- BiPb3Cs3 [P21/m, #11]: DFT-r2SCAN net magnetic moment 0.00 μB per formula unit
- CaHfS3 [Pnma]: DFT-r2SCAN net moment 0.00 μB/formula unit
- Zn3Zr3O [Fd-3m, #227]: DFT-r2SCAN magnetic moment 0.32 μB per formula unit
- Pd4Ba2Sb2Te [P-3m1, #164]: DFT-r2SCAN total spin moment 0.00 μB per formula unit